Simulation summary

| Compound | Symmetry | Method | Result |
|---|---|---|---|
| K3CeF8 | Pm-3m | r²SCAN | field gradient's asymmetry (F) 0.00 |
| ordered Ga0.5Al0.5Sb | P-4m2 | r2SCAN+rVV10 | field gradient's asymmetry (Sb) 0.95; quadrupole coupling size (Sb) 86.1 MHz; highest NQR line (Sb) 22.9 MHz |
| Hf2TiAuC | P4/mmm | r²SCAN | field gradient's asymmetry (Hf) 0.01; field gradient Vzz (Ti) -13.7 ×10²¹ V/m²; field gradient's asymmetry (Ti) 0.00 |
| magnesium orthosilicate | Fd-3m | r²SCAN | field gradient's asymmetry (O) 0.00; quadrupole coupling size (O) 5.17 MHz; highest NQR line (O) 1.55 MHz |